Q: What does r²SCAN+rVV10 give for Li2SnS3 (C2/c)?
A: The formation energy is -1.07 eV per atom.

Q: What does r2SCAN give for a neutral Rh-on-Al antisite (next to 10 Al and 1 Ru) in RuRhAl12 (Amm2) (28-atom cell, from the pure elements)?
A: The formation energy is -2.23 eV.